Crystal & Space group & Method & Remark & Maximum zone-center phonon frequency (no LO-TO splitting) [cm⁻¹] \\
\hline
PbZnTe$_{2}$ & P$\bar{4}$m2 & MACE-MPA-0 (machine-learned potential) & without LO-TO splitting & 160 \\